DFT results

With r²SCAN, we obtain for AgAsO<sub>3</sub> [No. 182] a net magnetic moment of 0.00 μB per formula unit. Calculations on Rh<sub>2</sub>PdSi<sub>3</sub> [No. 19] with r²SCAN yield a magnetic moment of 0.00 μB/formula unit. With r²SCAN, we obtain for VNi7Si16 [Fm-3m] a total magnetization per formula unit of 0.00 Bohr magnetons. With r²SCAN, we obtain for Li<sub>2</sub>AlRhS<sub>4</sub> [No. 11] a total spin moment per formula unit of 0.00 μB. With GGA-PBEsol, we obtain for K<sub>4</sub>Cu<sub>3</sub>Sn<sub>20</sub> [No. 146] a magnetic moment per formula unit of 0.00 μB. Calculations on Fe<sub>6</sub>AlGe [No. 123] with r²SCAN yield a net magnetisation of 14.78 μB per formula unit. With TM, we obtain for Co<sub>7</sub>Rh [No. 139] (remark: another spin order may be lower) a total magnetization per formula unit of 13.73 Bohr magnetons. With r2SCAN+U, we obtain for TiBO<sub>3</sub> (titanium borate) [No. 15] (remark: the magnetic order is undecided) a magnetic moment per formula unit of 1.0 μB.